DFT results

RPA@r2SCAN run on Sc2PSe in P4/mmm finished: formation energy = -1.73 eV/atom
r2SCAN run on ScAg2In in Fm-3m finished: formation energy = -0.34 eV/atom